DFT results

[r2SCAN meta-GGA] CuAu-ordered In0.5Ga0.5P: bulk modulus = 77 GPa
[r2SCAN+rVV10 with HSE06 band edges] P63/mmc Cr2AlC(0001) on P31c Ge3N4(10-10) (remark: this method failed a lab check: a barrier's change between two metals on one substrate): electron barrier = 1.08 eV, hole barrier = 2.74 eV
[r2SCAN+rVV10] MnSAt (Pmmn, no. 59): quadrupole coupling size (S) = 7.47 MHz, highest NQR line (S) = 4.05 MHz, field gradient Vzz (At) = -91.0 ×10²¹ V/m², field gradient's asymmetry (At) = 0.33
[DFT (PBEsol)] SrPd2As2 (I4/mmm, no. 139) (remark: without LO-TO splitting): highest zone-center phonon = 209 cm⁻¹
[r2SCAN+rVV10] C10H4O4Pb (P-1, no. 2): formation energy = -0.33 eV per atom
[r2SCAN with HSE06's shift] a-In2O3-MgO-Al2O3 (molar ratio 57.6:30.5:11.9) (remark: a learned potential made the glass): refractive index at 633 nm = 1.999
[HSE06 hybrid DFT] RbPt2Te3 (R-3m, no. 166): calculated band gap = 0.99 eV
[r2SCAN meta-GGA] La2ZnTi2O8 (P-4m2, no. 115), at a temperature of 300 K: cubic forces at classical thermal displacements percent of harmonic = 15, four phonon percent of heat carrying phonons scattering = 7, tunnelling percent of conductivity = 8
[HSE06+D3(BJ)] HfSnS2Te2 (P2/m, no. 10), two-dimensional structure, layer count 1: density of states within about 0.2 eV of the Fermi level = 0.099 states/eV per atom
[r2SCAN meta-GGA] Ca2P2Se6 (P21/c), at 600 K: lattice thermal conductivity = 0.54 W/(m K), isotopically pure lattice thermal conductivity = 0.54 W/(m K), lattice thermal conductivity in 100 nm grains = 0.49 W/(m K), lattice thermal diffusivity = 0.34 mm²/s, isochoric heat capacity = 1.60 MJ/(m³ K), heat capacity weighted anharmonic linewidth percent of frequency = 7.1
[r2SCAN+U] calcium manganese pyrophosphate (P21/c, no. 14): formation energy = -2.77 eV per atom
[r2SCAN meta-GGA] La2Ir3GaAl4 (P-4m2, no. 115): resistivity times mean free path along worst axis = 27.4 ×10⁻¹⁶ Ω m²
[HSE06 hybrid DFT] KSbF6 (P42/mcm): electronic permittivity = 1.86, refractive index = 1.36, birefringence = 0.003, reflectance below the gap = 0.024, electronic polarisability = 7.06 Å³ per formula unit
[r2SCAN with HSE06 band edges] KZn2(BO3)Cl2 (R32, no. 155), vacant Zn site (remark: further charges may be stable): transition level above valence band (-1/-2) = 2.69 eV, transition level below conduction band (-1/-2) = 2.90 eV
[r2SCAN meta-GGA] Y4Pd3Al16 (P4/mmm, no. 123): magnetic moment = 0.00 μB per atom
[r2SCAN+rVV10] K2InGa3I6 (C2/m, no. 12): energy above hull = 116 meV/atom, cohesive energy = 2.62 eV/atom, density = 4.19 g/cm³, formation energy with spin-orbit coupling = -0.747 eV/atom
[r2SCAN meta-GGA] FeRuAl2 (P4/mmm, no. 123): permittivity at 633 nm (ε1) = -4.6, permittivity at 633 nm (ε2) = 21
[r2SCAN meta-GGA] dimanganese nitride (P42/mnm, no. 136): mean Bader charge (Mn) = 0.84 e, mean Bader charge (N) = -1.68 e
[HSE06 hybrid DFT] Na2MnSnCl6 (R3, no. 146): calculated least direct gap = 4.33 eV, calculated band gap with spin-orbit coupling = 4.12 eV
[r2SCAN meta-GGA] MoTeS4 (P2/m, no. 10), +3% equibiaxial strain in (100), other strain components zero: density of states within about 0.2 eV of the Fermi level = 0.186 states/eV per atom, spin polarisation near the Fermi level = 99.92 %, largest spin moment on one atom = 1.780 μB
[r2SCAN meta-GGA] Mn2TaGa (Fm-3m, no. 225): interband ε2 (0.5 eV) = 23, interband ε2 (0.75 eV) = 23, interband ε2 (1 eV) = 36, interband ε2 (1.25 eV) = 34, interband ε2 (1.5 eV) = 29, interband ε2 (2 eV) = 18
[r2SCAN meta-GGA] amorphous Al2O3 with an Ag3Os metal gate (remark: a learned potential made the glass): work function of the parted electrode = 4.090 eV, unrelaxed work of separation = 0.562 J/m²
[r2SCAN with HSE06 band edges] CuScHfS4 (Imma, no. 74), Hf-site Nb: zero phonon line (hole capture at charge 0) = 0.61 eV, relaxation energy (hole capture at charge 0) = 0.20 eV, mean phonon energy (hole capture at charge 0) = 34 meV, lower bound on the Huang Rhys factor (hole capture at charge 0) = 6.0, classical barrier to nonradiative capture (hole capture at charge 0) = 0.21 eV, emission peak if radiative (hole capture at charge 0) = 0.41 eV
[r2SCAN meta-GGA] B-vanadium(V) oxide, vanadium-site Rh, 12.5% Rh substitution: calculated widest gap near the Fermi level = 0.687 eV, calculated gap between filled and empty levels = 0.291 eV; vs experiment: undoped V2O5 (Pmmn): band gap = 2.23 eV